First-principles data

Within DFT-PBEsol, a neutral Mg-site vacancy in rhombohedral SrMg2ScAu4 in R-3m (32-atom cell, from the pure elements) is found to have a defect formation energy of 1.79 eV.
Within DFT-HSE06, a neutral Cs-site vacancy in Dion–Jacobson layered perovskite CsBiNb2O7 (44-atom cell, from the pure elements) is found to have a defect formation energy of 5.21 eV.
A neutral Ga-site vacancy (site 3 of 4) in triclinic In4Ga4As3Sb5 in P1 (32-atom cell, from the pure elements) was studied in SG4 (remark: doubtful: it includes the strain energy of another functional's geometry), where its defect formation energy equals 2.11 eV.
Within DFT-r2SCAN, a neutral O-site vacancy in trigonal CaBeO2 in P3_121 (O-rich) is found to have a defect formation energy of 7.29 eV.
A neutral Se vacancy (site 2 of 2) in Sn6As2Se3S in P-1 (36-atom cell, from the pure elements) was studied in PET-OMAD-S (machine-learned potential), where its defect formation energy equals 1.36 eV.
A neutral Bi-on-In antisite (site 1 of 3) in In4Bi3 in R-3 (28-atom cell, In-rich) was studied in DFT-HSE06 (remark: doubtful: it includes the strain energy of another functional's geometry), where its defect formation energy equals 0.25 eV.
A neutral Ni-site vacancy in cubic TiFeNiAl in F-43m (32-atom cell, from the pure elements) was studied in r2SCAN+rVV10, where its defect formation energy equals 2.15 eV.
Within DFT-r2SCAN, a neutral Ga-site vacancy in tetragonal ZnIn2Ga4SnN8 in P-4 (Ga-rich) is found to have a defect formation energy of 5.60 eV.
Within HSE06+D3(BJ), a neutral S antisite on the Se site (site 1 of 2) in monoclinic Se2S in P2_1 (48-atom cell, S-rich) (remark: doubtful: it includes the strain energy of another functional's geometry) is found to have a defect formation energy of -0.10 eV.
A neutral Cu-site vacancy in tetragonal IrCu2Al3 in P4/mmm (24-atom cell, from the pure elements) was studied in rev-vdW-DF2 (remark: doubtful: it includes the strain energy of another functional's geometry), where its defect formation energy equals 0.10 eV.
A neutral O vacancy in TaVO5 in Pnma (O-rich) was studied in DFT-r2SCAN, where its defect formation energy equals 4.53 eV.
Within DFT (LDA), a neutral Te-site vacancy in rhombohedral Mg2Cd2S3Te in R3m (32-atom cell, from the pure elements) (remark: doubtful: it includes the strain energy of another functional's geometry) is found to have a defect formation energy of 2.88 eV.
A neutral Zn-site vacancy (next to 8 Rh, 1 Sb and 5 Zn) in tetragonal Rh4Zn3Sb in I4/mmm (32-atom cell, from the pure elements) was studied in DFT-PBEsol, where its defect formation energy equals 2.18 eV.
A neutral Ba-site vacancy in hexagonal BaCuSn in P6_3/mmc (24-atom cell, from the pure elements) was studied in WC (remark: doubtful: it includes the strain energy of another functional's geometry), where its defect formation energy equals 4.03 eV.
Within r2SCAN+rVV10, a neutral Y-site vacancy in spinel Y2MgSe4 (Y-rich) is found to have a defect formation energy of 9.02 eV.
Within DFT-HSE06, a neutral Cs vacancy in Cs2PbF6 in P-3m1 (27-atom cell, from the pure elements) (remark: doubtful: it includes the strain energy of another functional's geometry) is found to have a defect formation energy of 8.39 eV.
Within PET-MAD-S 1.6 (machine-learned potential), a neutral Ti antisite on the Ta site (next to 5 Si, 6 Ta and 4 Ti) in orthorhombic Ti5Ta5Si6 in Amm2 (32-atom cell, from the pure elements) is found to have a defect formation energy of -0.27 eV.
Within MS0, a neutral Se vacancy (7-fold site) in Cs2SrSn2Se4 in C2/m (27-atom cell, from the pure elements) (remark: doubtful: it includes the strain energy of another functional's geometry) is found to have a defect formation energy of 2.64 eV.
Within DFT-r2SCAN, a neutral In vacancy in NdAg2In in Fm-3m (In-rich) is found to have a defect formation energy of 2.63 eV.
Within r2SCAN+rVV10, a neutral Pt-site vacancy (14-fold site) in tetragonal Pt3NiAl4 in P4/mmm (32-atom cell, from the pure elements) is found to have a defect formation energy of 1.15 eV.
Within DFT-r2SCAN, a neutral Sr-site vacancy in trigonal SrLaAg2Ge2 in P-3m1 (24-atom cell, from the pure elements) is found to have a defect formation energy of 4.01 eV.
A neutral Ga antisite on the Ag site in tetragonal AgInGa2 in P4/mmm (32-atom cell, from the pure elements) was studied in DFT (LDA) (remark: doubtful: it includes the strain energy of another functional's geometry), where its defect formation energy equals 0.05 eV.
Within DFT-r2SCAN, a neutral N-site vacancy in tetragonal CrTi4N5 in I4/mmm (N-rich) is found to have a defect formation energy of 2.43 eV.
A neutral native Ag interstitial in tetragonal Sr2CaAg2 in P4/mbm (30-atom cell, from the pure elements) was studied in SevenNet-0 (machine-learned potential), where its defect formation energy equals 0.24 eV.